{"formula": "NbCrN", "sg": "P4/nmm", "case": "Pb substituting for Nb, 1 in 8", "xc": "r2SCAN+SOC", "density of electronic states g(E) within roughly 0.4 eV on either side of the Fermi level [states/eV per atom]": 0.432}
{"formula": "C2Hf3Sn", "sg": "P6_3/mmc", "case": "neutral B interstitial defect (B_i), 36 atoms/cell", "xc": "PBEsol", "density of electronic states g(E) within roughly 0.4 eV on either side of the Fermi level [states/eV per atom]": 0.291}
{"formula": "S8W3Zr", "sg": "P-6m2", "xc": "rSCAN", "density of electronic states g(E) within roughly 0.4 eV on either side of the Fermi level [states/eV per atom]": 0.132}
{"formula": "Zr2PtGa2", "sg": "P4/mbm", "case": "Nb substituting for Zr, 1 in 12", "xc": "PBEsol", "density of electronic states g(E) within roughly 0.4 eV on either side of the Fermi level [states/eV per atom]": 0.450}
{"formula": "Ta4NbMo2", "sg": "Cmmm", "xc": "r²SCAN", "density of electronic states g(E) within roughly 0.4 eV on either side of the Fermi level [states/eV per atom]": 0.855, "frequency of the highest optical mode at Γ in the computed cell [1/cm]": 313.0, "E_mix (ref. Ta4Nb3 and Ta4Mo3, both P6/mmm) [meV atom⁻¹]": -5.634}
{"formula": "NbPd2", "sg": "Fmmm", "xc": "HISS", "density of electronic states g(E) within roughly 0.4 eV on either side of the Fermi level [states/eV per atom]": 0.362}
{"formula": "Ti4Nb4Si5Ge3", "sg": "Pm", "case": "As substituting for Si (site 3 of 5), 1 in 10", "xc": "HSE06", "density of electronic states g(E) within roughly 0.4 eV on either side of the Fermi level [states/eV per atom]": 0.390}
{"formula": "IrNiSe4", "sg": "C2/m", "xc": "N12", "density of electronic states g(E) within roughly 0.4 eV on either side of the Fermi level [states/eV per atom]": 0.500}
{"formula": "Sr2Ca2In2N", "sg": "I41/amd", "xc": "vdW-DF2", "density of electronic states g(E) within roughly 0.4 eV on either side of the Fermi level [states/eV per atom]": 0.443}
{"formula": "MoN3Ta2", "sg": "P-6m2", "xc": "HISS", "density of electronic states g(E) within roughly 0.4 eV on either side of the Fermi level [states/eV per atom]": 0.254}
{"formula": "AlMoV2", "sg": "P4_2/mmc", "case": "substitutional Cr on the Mo site (Cr_Mo), 1-in-8 replacement", "xc": "r²SCAN", "density of electronic states g(E) within roughly 0.4 eV on either side of the Fermi level [states/eV per atom]": 1.149}
{"formula": "Al2B2In3N7", "sg": "I4mm", "case": "at 6 gigapascals", "xc": "PBEsol", "density of electronic states g(E) within roughly 0.4 eV on either side of the Fermi level [states/eV per atom]": 0.102}
{"formula": "Al3BRh6Y2", "sg": "P-6m2", "xc": "mTASK", "density of electronic states g(E) within roughly 0.4 eV on either side of the Fermi level [states/eV per atom]": 0.360}
{"formula": "PdV2", "sg": "Fd-3m", "case": "neutral vacancy on the vanadium sublattice (v_V), 24 atoms/cell", "xc": "r²SCAN", "remark": "doubtful: the average over energy may be far from the value at the Fermi level itself, and can even change the other way", "density of electronic states g(E) within roughly 0.4 eV on either side of the Fermi level [states/eV per atom]": 0.945}
{"formula": "AlB2-type B2Mo", "case": "substitutional Cr on the Mo site (Cr_Mo), 1-in-8 replacement", "xc": "PBEsol+SOC", "density of electronic states g(E) within roughly 0.4 eV on either side of the Fermi level [states/eV per atom]": 0.526, "largest on-site spin moment [μB]": 1.626, "maximum absolute local orbital moment [μB]": 0.003}
{"formula": "Pt2RuTa", "sg": "P4/mmm", "xc": "vdW-DF3-opt1", "density of electronic states g(E) within roughly 0.4 eV on either side of the Fermi level [states/eV per atom]": 0.538}
{"formula": "Pd3Si4Sr2Zn", "sg": "P-4m2", "case": "substitutional As on the Si site (As_Si) (site 2 of 3), dopant: As, 25%", "xc": "M11-L", "density of electronic states g(E) within roughly 0.4 eV on either side of the Fermi level [states/eV per atom]": 0.425}
{"formula": "Ti2Mo8Ge3Si3", "sg": "P1", "case": "neutral Si vacancy (site 2 of 2), 32-atom cell", "xc": "r2SCAN+SOC", "density of electronic states g(E) within roughly 0.4 eV on either side of the Fermi level [states/eV per atom]": 0.531}
{"formula": "Al8Cu3Ru", "sg": "Pm-3m", "case": "neutral Ru on the Al site (Ru_Al), 24 atoms/cell", "xc": "HSE06", "density of electronic states g(E) within roughly 0.4 eV on either side of the Fermi level [states/eV per atom]": 0.345}
{"formula": "Al3InLa4Zn4", "sg": "Pm", "case": "-0.75% axial strain in the [100] direction", "xc": "r2SCAN+SOC", "density of electronic states g(E) within roughly 0.4 eV on either side of the Fermi level [states/eV per atom]": 0.524}
{"formula": "Au2GaSe3", "sg": "Cc", "xc": "PBEsol+D3(BJ)", "density of electronic states g(E) within roughly 0.4 eV on either side of the Fermi level [states/eV per atom]": 0.403}
{"formula": "Y4BSeS2", "sg": "Imma", "case": "Imma order with 46% unlike pairs", "xc": "r²SCAN", "density of electronic states g(E) within roughly 0.4 eV on either side of the Fermi level [states/eV per atom]": 0.277, "configurational energy (Cmmm ordering taken as zero) [meV atom⁻¹]": 44.19}
{"formula": "Ga2La2Ni3", "sg": "P2_1/m", "case": "neutral vacancy on the La sublattice (V_La) (12-fold site), 28 atoms/cell", "xc": "r²SCAN", "density of electronic states g(E) within roughly 0.4 eV on either side of the Fermi level [states/eV per atom]": 0.616}
{"formula": "Hf4N8Zr3", "sg": "C2/m", "case": "neutral B interstitial defect (B_i), 30 atoms/cell", "xc": "r2SCAN+SOC", "density of electronic states g(E) within roughly 0.4 eV on either side of the Fermi level [states/eV per atom]": 0.251}
{"formula": "AlB2", "sg": "P6/mmm", "case": "substitutional Ga on the B site (Ga_B), 1-in-48 replacement", "xc": "OFR2", "density of electronic states g(E) within roughly 0.4 eV on either side of the Fermi level [states/eV per atom]": 0.128}
{"formula": "AlGaSi4Y4", "sg": "C2/m", "xc": "r2SCAN+D3(BJ)", "density of electronic states g(E) within roughly 0.4 eV on either side of the Fermi level [states/eV per atom]": 0.437, "E_mix (ref. Y2AlSi2 and Y2GaSi2, both Immm) [meV atom⁻¹]": 1.785}
{"formula": "CaGaRhY", "sg": "Amm2", "case": "substitutional Pb on the Ga site (Pb_Ga), dopant: Pb, 14.3%", "xc": "HSE06", "density of electronic states g(E) within roughly 0.4 eV on either side of the Fermi level [states/eV per atom]": 0.568}
{"formula": "Mo2ReS5Te", "sg": "Cm", "xc": "BEEF-vdW", "density of electronic states g(E) within roughly 0.4 eV on either side of the Fermi level [states/eV per atom]": 0.546}
{"formula": "GeMn4Sn3Sr4", "sg": "I4mm", "xc": "HSEsol", "remark": "not the ground state", "density of electronic states g(E) within roughly 0.4 eV on either side of the Fermi level [states/eV per atom]": 0.274, "spin polarization near the Fermi level [%]": -36.72, "largest on-site spin moment [μB]": 4.532}
{"formula": "Pt2InF8", "sg": "C2/m", "case": "+1% biaxial strain in the (010) plane", "xc": "PBEsol", "density of electronic states g(E) within roughly 0.4 eV on either side of the Fermi level [states/eV per atom]": 0.259}
{"formula": "NbSi", "sg": "P2_13", "case": "neutral vacancy on the Si sublattice (V_Si), 32 atoms/cell", "xc": "HSE06", "density of electronic states g(E) within roughly 0.4 eV on either side of the Fermi level [states/eV per atom]": 0.395}
{"formula": "Ag3In4Ni5", "sg": "P3m1", "xc": "r²SCAN", "density of electronic states g(E) within roughly 0.4 eV on either side of the Fermi level [states/eV per atom]": 0.582}